Simulation summary

compound & symmetry & functional & remark & formation energy [eV/atom] \\
\hline
NpRb$_3$F$_7$ & Cm, No. 8 & r²SCAN+U & - & -3.48 \\
RbCsSe & Pnma, No. 62 & r²SCAN+rVV10 & - & -1.31 \\
Cu$_2$Ir & C2/m, No. 12 & HSE06 hybrid DFT & doubtful: it includes the strain energy of another functional's geometry & 0.23 \\
C$_6$H$_{16}$Cl$_4$N$_2$Pb & P2$_1$/c, No. 14 & r²SCAN+rVV10 & - & -0.39 \\